Ti5ReMo2 (Pmm2) / SG4 / volume of the unit cell (8 atoms): 125.8 Å³